First-principles data

Q: What does r²SCAN, harmonic, at constant volume give for LiAuF4 (space group C2/c) (element: Au)?
A: The constant-volume heat capacity at 298 K (r2SCAN, harmonic approximation) is 124.2 J/(mol K).

Task: estimate the self-consistent phonons (a learned potential corrected by r²SCAN, on DFT's structure as the potential relaxed it when warm) result for cubic BaSi2S5 (space group Fd-3m) (temperature: 300).
Answer: vibrational entropy at 300 K by SCPH in a potential corrected to r2SCAN 230.4 J/(mol K) and anharmonicity measure σ^A at 300 K without zero-point motion (SCPH, r2SCAN-corrected potential) 0.22

Task: estimate the PET-OMAD-S (machine-learned potential) result for monoclinic Cu3AlGa2O6 (copper aluminum gallium oxide) (space group C2/m).
Answer: mean coefficient of linear thermal expansion at T = 300 K 6.499 10⁻⁶/K, average Grüneisen parameter at 300 K 1.038, heat capacity at 300 K under constant pressure 229.3 J/(mol K) and entropy at 298.15 K 240.5 J/(mol K)

Task: estimate the PET-OMAD-S (machine-learned potential) result for GaBSb2 (space group P-4m2).
Answer: minimum optical phonon frequency ω_min at the Γ point (imaginary modes negative) 80.32 cm^-1, mean coefficient of linear thermal expansion at T = 300 K 5.363 10⁻⁶/K, linear thermal expansivity normal to the c-axis at 300 K 5.350 10⁻⁶/K, c-axis coefficient of thermal expansion (CTE) at 300 K 5.390 10⁻⁶/K, average Grüneisen parameter at 300 K 0.703 and heat capacity at 300 K under constant pressure 87.92 J/(mol K)